Computed values

According to dielectric-dependent PBE0, amorphous Nb0.9Si0.1O2.45 on 4H-SiC (remark: a learned potential made the glass) has a theoretical electronic band gap of the insulating layer of 5.22 eV. At the dielectric-dependent PBE0 level, amorphous Ho0.6Al0.4O1.5 on 3C-SiC (remark: a learned potential made the glass; this method failed its lab check; 4f levels left out) shows a theoretical electronic band gap of the insulating layer of 6.141 eV. According to dielectric-dependent PBE0, the a-ZrO1.45N0.36/4H-SiC insulator-semiconductor interface (remark: a learned potential made the glass) has a theoretical electronic band gap of the insulating layer of 4.138 eV. According to dielectric-dependent PBE0, the a-CaO/ML MoTe2 insulator-semiconductor interface (remark: a learned potential made the glass; this method failed its lab check) has a theoretical electronic band gap of the insulating layer of 4.768 eV. According to dielectric-dependent PBE0, the a-ZrO2/Si3Ge insulator-semiconductor interface (remark: a learned potential made the glass; this method failed its lab check) has a theoretical electronic band gap of the insulating layer of 5.448 eV. At the dielectric-dependent PBE0 level, the a-SrO/GaP insulator-semiconductor interface (remark: a learned potential made the glass; this method failed its lab check) shows a theoretical electronic band gap of the insulating layer of 4.125 eV. At the dielectric-dependent PBE0 level, the a-Al0.8Mg0.2O1.4/4H-SiC insulator-semiconductor interface (remark: a learned potential made the glass) shows a theoretical electronic band gap of the insulating layer of 6.982 eV.